Formula; Symmetry; Case; Theory; Remark; Result
trigonal O9 Po3 W1; P3̄; -; r2SCAN+rVV10; -; enthalpy of formation -1.44 eV/atom
tetragonal F3 Ga1 H1 K1; P4bm; -; r2SCAN+rVV10; -; computed minimum direct band gap 5.71 eV
Pb2SeTe; P4mm; neutral Pb vacancy (next to 4 Se and 2 Te), 32-atom cell, from the pure elements; LDA; -; formation energy E_f 2.06 eV
monoclinic Cr2 F6 K1; Cm; -; r2SCAN+U; -; magnetization M 0.78 μB/atom
tetragonal K1 Li1 Te1; P4/nmm; -; PBEsol; -; computed band gap 2.49 eV
Ba2CuUO6; I4/m; -; r2SCAN+rVV10; -; computed band gap 1.29 eV
tetragonal B4 Os1 Ta4 W1; P4/m; -; PBE; -; "mass density 15.58 g/cm3; decomposition energy ΔE_d (compound minus competing phases) 24 meV atom⁻¹; E_coh 8.08 eV/atom; Fermi-level density of states 0.38 per eV per atom"
K2S; Fm-3m; at 4 GPa; HSE06@PBE; -; computed band gap 3.79 eV
monoclinic Hf1 S2 Se2 Zr1; Cm; nanosheet, 2 layers; PBE+D3(BJ); -; cleaving energy 0.43 J/m²
orthorhombic Ir2 Si1; Pnma; compare: mixture; PBE; -; "volume per atom (PBE) 13.74 Å^3/atom; PBE formation energy -0.464 eV/atom"
monoclinic As2 Fe1 Pd1 Se2; P2₁; at 5 GPa; PBEsol; doubtful; orientationally averaged effective hole mass (harmonic average) 0.832 mₑ
cubic Pb1 Th1; Fm3̄m; -; PBEsol; -; enthalpy of formation -0.26 eV/atom
tetragonal Ge1 Si1 Ta1; P4/nmm; on the lattice of WGeSi; PBE; -; density of states within about 0.2 eV of the Fermi energy 0.257 states/eV per atom
ZnSe (zinc(II) selenide); -; -2% biaxial strain in the (111) plane; Stillinger-Weber (force field); -; wavenumber of the lowest-lying optical phonon at the Brillouin zone centre (negative if imaginary) 343.3 1/cm
K6Fe2O5; Cm; -; r²SCAN; -; "mass density 2.75 g/cm3; E_coh 3.66 eV/atom"
Li4Pt3O8; R-3m; compare: mixture; PBEsol against the same mixture; -; formation energy with respect to competing phases (PBEsol) 38 meV atom⁻¹